First-principles data

We ran MACE-MPA-0 (machine-learned potential) on CoFe (R-3m) and found that its formation energy is 0.05 eV per atom. When orthorhombic Li$_2$NdReN$_4$ (#31) is calculated with r2SCAN shifted to the HSE06 gap, the refractive index at 589 nm (along a) is 2.79, the refractive index at 589 nm (along b) is 2.64 and the refractive index at 589 nm (along c) is 2.65. Measurements on CuI (γ, F-43m) find a hole mass of 1.4 m_e. When trigonal copper(I) iodide (CuI) (#156) is calculated with r2SCAN+rVV10, the hole mass (in the ab plane) is 1.9 m_e and the hole mass (along c) is 4.3 m_e. When monoclinic technetium tetraiodide (TcI$_4$) (#13) is calculated with r2SCAN+rVV10 shifted to the HSE06 gap, the refractive index at long wavelengths is 2.90, the electronic permittivity is 8.41, the refractive index at 589 nm is 3.39, the birefringence at long wavelengths is 0.138, the birefringence at 589 nm is 0.943 and the onset of direct absorption at 1 per μm is 1.50 eV.